DFT results

Mg16P16PdSr7 in Cm, #8
functional: r2SCANh
volume of the unit cell (80 atoms): 1838 Å³

FeTi3 in Pm-3n, #223
functional: MACE-MPA-0 (machine-learned potential)
unit cell volume (Z = 2): 119.8 Å³
volume per atom: 14.97 Å³

AlBe4PS4 in Imm2, #44
functional: DFT-PBE
conventional cell volume: 315.2 Å³
number of atoms in the cell: 20
volume per atom: 15.76 Å³

Al4As3In2P3 in P3m1, #156
functional: DFT-PBEsol
unit cell volume: 279.2 Å³
number of formula units Z: 1
volume per atom: 23.26 Å³

CCdHf2 in Cmcm, #63
functional: PET-OMat-S (machine-learned potential)
unit cell volume (Z = 4): 274.3 Å³

MgCdZnSe3 in P1
functional: DFT-r2SCAN
cell volume (12 atoms): 309.9 Å³

CoMn3W2 in R-3m, #166
functional: DFT-r2SCAN
conventional cell volume (hexagonal axes, 18 atoms): 216.8 Å³

ScSiSe3 in P-31m
functional: rVV10
volume of the unit cell: 249.0 Å³
number of formula units Z: 2
volume per atom: 24.90 Å³